First-principles data

Cd2 Se1 Te1 (space group P3m1) by HSE06 with spin–orbit coupling → undoped Seebeck coefficient (600 K) -389 μV/K, undoped Seebeck coefficient (900 K) -286 μV/K
Ag1 In1 Te2 (space group P-4m2) by r2SCAN with spin–orbit coupling (remark: The undoped crystal's own electrons and holes change the coefficient by 10 μV/K or more up to 10¹⁸ per cm³ at 300 K, up to 10¹⁹ at 600 K and up to 10²⁰ at 900 K, and the second set's often at heavier doping and lower temperature too. Those values, of which some even have their sign reversed, hang on the gap, and on giving electrons and holes the same relaxation time. r2SCAN usually makes a gap too narrow. HSE06 gives these bands a gap of 0.45 eV) → undoped Seebeck coefficient (a, 300 K) -162 μV/K, undoped Seebeck coefficient (a, 600 K) -114 μV/K, undoped Seebeck coefficient (a, 900 K) -110 μV/K, undoped Seebeck coefficient (c, 300 K) -169 μV/K, undoped Seebeck coefficient (c, 600 K) -116 μV/K, undoped Seebeck coefficient (c, 900 K) -109 μV/K
Al2 Ge1 S1 (space group I-42d) by r2SCAN with spin–orbit coupling → undoped Seebeck coefficient (900 K) -453 μV/K
Ag2 Bi1 La1 O2 Se2 (space group P4mm) by r2SCAN with spin–orbit coupling (remark: The undoped crystal's own electrons and holes change the coefficient by 10 μV/K or more up to 10¹⁸ per cm³ at 600 K and up to 10²⁰ at 900 K, and the second set's often at heavier doping and lower temperature too. Those values, of which some even have their sign reversed, hang on the gap, and on giving electrons and holes the same relaxation time. r2SCAN usually makes a gap too narrow. HSE06 gives these bands a gap of 0.92 eV) → undoped Seebeck coefficient (a, 300 K) -526 μV/K, undoped Seebeck coefficient (a, 600 K) -289 μV/K, undoped Seebeck coefficient (a, 900 K) -209 μV/K, undoped Seebeck coefficient (c, 300 K) -767 μV/K, undoped Seebeck coefficient (c, 600 K) -401 μV/K, undoped Seebeck coefficient (c, 900 K) -264 μV/K
hexagonal CdS by r2SCAN with spin–orbit coupling → undoped Seebeck coefficient (900 K) -683 μV/K
Ag2 S1 Sn1 Te2 (space group Cmc21) by HSE06 with spin–orbit coupling → undoped Seebeck coefficient (c, 300 K) -681 μV/K, undoped Seebeck coefficient (c, 600 K) -327 μV/K, undoped Seebeck coefficient (c, 900 K) -212 μV/K
Ag2 Cd1 Ge1 Se2 Te2 (space group C2) by HSE06 with spin–orbit coupling → undoped Seebeck coefficient (best conducting, 600 K) -391 μV/K, undoped Seebeck coefficient (best conducting, 900 K) -254 μV/K, undoped Seebeck coefficient (second, 600 K) -356 μV/K, undoped Seebeck coefficient (second, 900 K) -248 μV/K, undoped Seebeck coefficient (third, 600 K) -431 μV/K, undoped Seebeck coefficient (third, 900 K) -284 μV/K
Ba2 Ni3 O8 (space group C2/m) by r2SCAN+U with spin–orbit coupling (remark: The undoped crystal's own electrons and holes change the coefficient by 10 μV/K or more up to 10¹⁸ per cm³ at 600 K and up to 10¹⁹ at 900 K, and the second set's often at heavier doping and lower temperature too. Those values hang on the gap, and on giving electrons and holes the same relaxation time. HSE06 gives these bands a gap of 2.23 eV) → undoped Seebeck coefficient (600 K) 12 μV/K, undoped Seebeck coefficient (900 K) -36 μV/K
beta-Ag2Te (space group P21/c) by r2SCAN with spin–orbit coupling (remark: The undoped crystal's own electrons and holes change the coefficient by 10 μV/K or more up to 10²⁰ per cm³ at 300 K, up to 10²⁰ at 600 K and up to 10²⁰ at 900 K, and the second set's often at heavier doping and lower temperature too. Those values hang on the overlap, and on giving electrons and holes the same relaxation time. r2SCAN can close a real gap. HSE06 gives these bands a gap of 0.03 eV) → undoped Seebeck coefficient (300 K) 2 μV/K, undoped Seebeck coefficient (600 K) 4 μV/K, undoped Seebeck coefficient (900 K) 0 μV/K
H3 Ho1 (space group P-3c1) by r2SCAN with spin–orbit coupling (remark: The undoped crystal's own electrons and holes change the coefficient by 10 μV/K or more up to 10¹⁹ per cm³ at 300 K, up to 10¹⁹ at 600 K and up to 10²⁰ at 900 K, and the second set's often at heavier doping and lower temperature too. Those values hang on the gap, and on giving electrons and holes the same relaxation time. r2SCAN usually makes a gap too narrow. In the DFT code and without spin-orbit coupling, HSE06 gives these bands a gap of 0.18 eV) → undoped Seebeck coefficient (300 K) 10 μV/K, undoped Seebeck coefficient (600 K) 12 μV/K, undoped Seebeck coefficient (900 K) 12 μV/K
arsenopyrite-type RuSbS by r2SCAN with spin–orbit coupling (remark: The undoped crystal's own electrons and holes change the coefficient by 10 μV/K or more up to 10¹⁹ per cm³ at 900 K, and the second set's often at heavier doping and lower temperature too. Those values hang on the gap, and on giving electrons and holes the same relaxation time. r2SCAN usually makes a gap too narrow. HSE06 gives these bands a gap of 1.49 eV) → undoped Seebeck coefficient (best conducting, 600 K) 480 μV/K, undoped Seebeck coefficient (best conducting, 900 K) 264 μV/K, undoped Seebeck coefficient (second, 600 K) 104 μV/K, undoped Seebeck coefficient (second, 900 K) -25 μV/K, undoped Seebeck coefficient (third, 600 K) 7 μV/K, undoped Seebeck coefficient (third, 900 K) 1 μV/K
SnTeSe4 (space group C2/m) by HSE06 with spin–orbit coupling → undoped Seebeck coefficient (third, 300 K) -114 μV/K, undoped Seebeck coefficient (third, 600 K) -19 μV/K, undoped Seebeck coefficient (third, 900 K) 20 μV/K